We ran optB86b-vdW on Li₂In₂GeS₆ [Cc] and found that its unit cell volume (Z = 4) is 990.0 Å³.
When Zn₄GeSiO₈ [I4̄] is calculated with DFT-PBEsol, the unit cell volume (28 atoms) is 328.3 Å³ and the volume per atom is 11.73 Å³.